Calculated properties

- Mn2Fe7Si3 (P-3m1): r2SCAN volume 11.1 Å³ per atom
- AgCsHgS2 (Cmme, #67): r2SCAN+rVV10 mean electron mass 0.38 electron masses
- amorphous C-B (39 at.% B, balance C, 3.122 g/cm3): r2SCAN+rVV10 (remark: a learned potential made the glass; the glass is under strong stress) Cahill-Pohl minimum thermal conductivity at 300 K 1.9 W/(m K), Cahill-Pohl minimum thermal conductivity at high temperature 5.5 W/(m K), longitudinal speed of sound 15.3 km/s, transverse speed of sound 9.03 km/s
- Sr3CuFe2O8 (Pmmm), (001) surface, ending in FeO2 over Sr: r2SCAN work function 6.10 eV
- CrPd9Zr2 (P4/mmm, #123): r2SCAN bulk modulus 174 GPa
- CuAu(101)/LiCl(001): r2SCAN+rVV10 (remark: this method failed a lab check: a work of adhesion's change between two substrates) work of separation 0.38 J/m², work of adhesion (at most twice the metal's surface energy) 0.38 J/m², contact angle 137 degrees
- amorphous TiO2, Ag in an interstitial position: HSE06 (remark: this method missed its lab check; a learned potential made the glass; often inside a band) standard deviation over sites of the vertical level above valence band (charge +2 to +3) 0.15 eV
- F2OSb4Sr8 (I4/mmm, #139), 121Sb nuclear gamma resonance (NGR) spectrum: r2SCAN+rVV10 mean isomer shift against InSb 1.68 mm/s
- Hf3Si4V (Pmmm, #47): PBEsol+DMFT largest lasting moment of a d shell in the paramagnet 0.287 μB, largest instantaneous moment of a d shell 1.836 μB, mass enhancement of the quasiparticles 1.127
- NH4Ho(SO4)2·H2O (P21/c, #14): HSE06 (remark: 4f levels left out) calculated band gap 7.59 eV
- AlCN2Ti4 (P63/mmc, #194): r2SCAN superconducting gap 0.25 meV, gap spread 66 %, London penetration depth 110 nm, coherence length 130 nm, Sommerfeld coefficient with phonon enhancement 11 mJ/(K² mol of formula units), states of both spins at Fermi level 0.41 per eV per atom
- YGe2 (P6/mmm): optPBE-vdW volume 22.2 Å³ per atom
- (001)-oriented Ga7HoNi5 surface (Imm2, #44), ISPIN = 1: r2SCAN surface energy 1.36 J/m²
- Pd2Pt3Ti (Cmmm, #65): r2SCAN unscreened plasma energy of free electrons 4.86 eV, least unscreened plasma energy over polarisations 4.39 eV, lowest plasmon 21.84 eV, sunlight absorbed by an opaque piece 34 %, daylight through a 10 nm film 11 %, width of hyperbolic range 0.00 eV
- TaTe4Ti (P-3m1, #164): r2SCAN+rVV10 states at the Fermi level 0.60 per eV per atom
- (10-11)-oriented LuRbS2 surface (R-3m, #166), terminated by a half-occupied layer of Rb, with S beneath: r2SCAN+rVV10 tensile surface stress averaged over directions 0.5 N/m
- Ag7SbSe6 (R3, #146): r2SCAN field gradient Vzz (Sb) -0.90 ×10²¹ V/m², field gradient's asymmetry (Sb) 0.00, quadrupole coupling size (Sb) 11.8 MHz, highest NQR line (Sb) 3.54 MHz
- orthorhombic PtGe(001) contact to tetragonal Sr2ZnN2(001): r2SCAN+rVV10 with HSE06 band edges (remark: this method failed a lab check: a barrier's change between two metals on one substrate) electron barrier 0.39 eV, hole barrier 1.23 eV
- CsF6GeNa (Pbcm, #57): r2SCAN electrons per atom (filled shells, Cs 5p) 6.0, band centre from the valence band top (filled shells, Cs 5p) -4.01 eV, electrons per atom (filled shells, Ge 4s) 0.5, band centre from the valence band top (filled shells, Ge 4s) -6.31 eV, electrons per atom (filled shells, Ge 4p) 0.7, band centre from the valence band top (filled shells, Ge 4p) -3.50 eV
- C2LaRh (P41, #76), electron transport: HSE06 + SOC highest power factor over relaxation time (300 K) 8.7 ×10¹⁰ W/(m K² s), highest power factor over relaxation time (600 K) 27 ×10¹⁰ W/(m K² s), highest power factor over relaxation time (900 K) 47 ×10¹⁰ W/(m K² s)
- La2MgZnTe5 (Cmc21), Li on Zn's site: r2SCAN+rVV10 with HSE06 band edges transition level above valence band (0/-1) 0.02 eV, transition level below conduction band (0/-1) 1.36 eV
- film of hexagonal WN(10-10) on cubic InP(110): r2SCAN+rVV10 shortest distance across 2.44 Å, interface dipole 0.42 eV
- HfTi2Ni4Sb4 (I-42m): r2SCAN largest Pockels coefficient 0.23 pm/V, largest n3r 19.1 pm/V, largest n3r over the permittivity along the field 0.78 pm/V
- MgPt2Sc3 (Pmc21, #26): r2SCAN mean Bader basin volume (Sc) 11.9 Å³, mean Bader basin volume (Mg) 7.6 Å³, mean Bader basin volume (Pt) 38.5 Å³